DFT results

crystal; symmetry; functional; remark; volume of the conventional unit cell [Å³]; number of atoms in the cell
BaCaO6Ti2; Imm2, No. 44; rigid-ion Morse (force field); doubtful; 243.1; 20